Simulation summary

MgRh2Ga2 (No. 127) / r²SCAN / avg. Bader vol. (Mg): 6.3 Å3 / avg. Bader vol. (Rh): 20.4 Å3 / avg. Bader vol. (Ga): 13.9 Å3
UAl3C3 (No. 194) / r²SCAN / avg. Bader vol. (U): 18.3 Å3 / avg. Bader vol. (Al): 4.4 Å3 / avg. Bader vol. (C): 18.7 Å3